Formula, Space group, Functional, Result
ScMgRh2, P4/mmm, DFT-r2SCAN, 11 component of the elastic stiffness tensor in Voigt notation 232 GPa; 12 component of the elastic stiffness tensor in Voigt notation 96.4 GPa; 13 component of the elastic stiffness tensor in Voigt notation 89.6 GPa; 33 component of the elastic stiffness tensor in Voigt notation 224 GPa; 44 component of the elastic stiffness tensor in Voigt notation 63.1 GPa; 66 component of the elastic stiffness tensor in Voigt notation 68.9 GPa
BiGaSe, P3m1, r2SCAN+rVV10, volume per atom 28 Å3/atom